- Sr2CaMg2 (P4/mbm): r2SCAN magnitude of e²qQ/h at the Ca site 1.18 MHz, max. NQR freq. (Ca) 0.252 MHz, magnesium electric field gradient (Vzz) -0.32 ×10²¹ V/m², quadrupole asymmetry parameter for magnesium 0.99, magnitude of e²qQ/h at the Mg site 1.55 MHz, max. NQR freq. (Mg) 0.410 MHz
- La6CoNiAg2 (R-3): r2SCAN magnitude of e²qQ/h at the Co site 4.73 MHz, max. NQR freq. (Co) 1.01 MHz, nickel electric field gradient (Vzz) 0.36 ×10²¹ V/m², quadrupole asymmetry parameter for nickel 0.00, magnitude of e²qQ/h at the Ni site 1.40 MHz, max. NQR freq. (Ni) 0.699 MHz